Within r²SCAN with spin–orbit coupling, CB electrons in In2 Sb4 Sn1 Zn1 in I-42m (remark: The undoped crystal's own electrons and holes change the coefficient by 10 μV/K or more up to 10¹⁹ per cm³ at 600 K and up to 10¹⁹ at 900 K, and the second set's often at heavier doping and lower temperature too. Those values hang on the gap, and on giving electrons and holes the same relaxation time. r2SCAN usually makes a gap too narrow. HSE06 gives these bands a gap of 0.22 eV) is found to have a Seebeck coefficient at 300 K (doping 1e+18 per cm³) of -120 μV/K, a Seebeck coefficient at 300 K (doping 1e+19 per cm³) of -112 μV/K and a Seebeck coefficient at 300 K (doping 1e+20 per cm³) of -54 μV/K. Within HSE06 with spin–orbit coupling, CB electrons in Au1 In1 Te2 in I-42m is found to have a Seebeck coefficient at 300 K (doping 1e+18 per cm³) of -337 μV/K, a Seebeck coefficient at 300 K (doping 1e+19 per cm³) of -156 μV/K, a Seebeck coefficient at 300 K (doping 1e+20 per cm³) of -81 μV/K and a Seebeck coefficient at 300 K (doping 1e+21 per cm³) of -27 μV/K. Within r²SCAN with spin–orbit coupling, electrons in CaTiTeO6 in P312 is found to have a Seebeck coefficient at 300 K (doping 1e+18 per cm³) of -503 μV/K, a Seebeck coefficient at 300 K (doping 1e+19 per cm³) of -308 μV/K, a Seebeck coefficient at 300 K (doping 1e+20 per cm³) of -134 μV/K and a Seebeck coefficient at 300 K (doping 1e+21 per cm³) of -40 μV/K. Electrons in K2ZrSi3O9 in P63/m was studied in r²SCAN with spin–orbit coupling, where its Seebeck coefficient at 300 K (doping 1e+18 per cm³) equals -412 μV/K, its Seebeck coefficient at 300 K (doping 1e+19 per cm³) equals -220 μV/K, its Seebeck coefficient at 300 K (doping 1e+20 per cm³) equals -98 μV/K and its Seebeck coefficient at 300 K (doping 1e+21 per cm³) equals -99 μV/K.